Computed values

| compound | symmetry | system | functional | result | experiment |
|---|---|---|---|---|---|
| tetragonal Li3ReO4 | #121 | - | evGW0@r2SCAN | calculated minimum direct band gap 3.061 eV | - |
| orthorhombic HfTi2SiO8 | #35 | - | r2SCAN+D3(BJ) | calculated minimum direct band gap 2.128 eV | - |
| rhombohedral CdHg2S2Se | #160 | -1.5% biaxial strain parallel to (0001) | HSE06 hybrid DFT | calculated minimum direct band gap 0.636 eV; E(ε) − E(0) 3.627 meV per atom; average in-plane stress (tensile positive) -1.474 GPa | - |
| GaAl2P3 | Imm2 | -1% uniaxial strain along [100] | DFT (PBEsol) | calculated minimum direct band gap 1.720 eV | - |
| Ag2InGaS4 | I-4 | - | DFT (PBEsol) | calculated minimum direct band gap 0.581 eV | - |
| In2GaN3 | P3m1 | - | HSE06 hybrid DFT | calculated minimum direct band gap 0.975 eV | - |
| tetragonal Zr2PtNiGe2 | #115 | - | HSE06 hybrid DFT | calculated minimum direct band gap 1.009 eV | - |
| BeHg3S4 | P-43m | -1.2% biaxial strain in the (001) plane | r2SCAN meta-GGA | calculated minimum direct band gap 0.912 eV | - |
| monoclinic Hf3TiO8 | #12 | - | DD-RSH-CAM | calculated minimum direct band gap 5.454 eV | - |
| Li2InBS4 | I-4 | - | WC | calculated minimum direct band gap 2.989 eV | - |
| orthorhombic CsBaBr3 | #62 | in the CsPbBr3 lattice | HSE06 hybrid DFT | calculated minimum direct band gap 5.579 eV | - |
| stannite Cu2CdGeSe4 | I-42m | -4.5% biaxial strain in the (100) plane, other dimensions held | r2SCAN0 | calculated minimum direct band gap 1.979 eV | unstrained Cu2CdGeSe4 (α, stannite type, I-42m): band gap 1.29 eV |
| triclinic C10H6Cl2N2S2 | #2 | at p = 1 GPa | DD-r2SCANH | calculated minimum direct band gap 4.540 eV | - |
| tetragonal KAlTe2 | #84 | (001) biaxial strain, ε_∥ = +3%, ε_⊥ = 0 | DFT (PBEsol) | calculated minimum direct band gap 2.320 eV | - |
| 2H-copper aluminum dioxide | #194 | +1.6% biaxial strain parallel to (10-10) | HSE06 hybrid DFT | calculated minimum direct band gap 3.944 eV; E(ε) − E(0) 7.454 meV per atom; average in-plane stress (tensile positive) 7.266 GPa | - |
| trigonal Mg2Al2S2Se3 | #164 | -4.5% axial strain along [1-100] at fixed cross-section | r2SCAN+D3(BJ) | calculated minimum direct band gap 2.226 eV | - |
| trigonal Mg6SeS2Te3 | #157 | -0.5% biaxial strain parallel to (0001) | HSE06 hybrid DFT | calculated minimum direct band gap 2.431 eV; E(ε) − E(0) 0.348 meV per atom; average in-plane stress (tensile positive) -0.384 GPa | - |
| rhombohedral RbBrCl2 | #166 | - | DFT (PBEsol) | calculated minimum direct band gap 2.539 eV | - |
| tetragonal Sr2Cu2MgO2S2 | #139 | - | OFR2 | calculated minimum direct band gap 1.761 eV | - |
| trigonal In3Ga3P2As4 | #156 | +0.8% biaxial strain parallel to (11-20) | HSE06 hybrid DFT | calculated minimum direct band gap 0.717 eV | - |
| monoclinic Lu2NbVO8 | #5 | at p = 3 GPa | HSE06 hybrid DFT | calculated minimum direct band gap 4.139 eV; median of the optical transition energies 8.935 eV | - |
| rhombohedral RbKBaSrBr6 | #146 | - | r2SCAN meta-GGA | calculated minimum direct band gap 5.188 eV | - |
| tetragonal Cs2O8IBr | #119 | +1.5% biaxial strain parallel to (001) | HLE16 | calculated minimum direct band gap 3.041 eV | - |
| monoclinic C34H24O2 | #15 | - | r2SCAN+D3(BJ) | calculated minimum direct band gap 1.215 eV | - |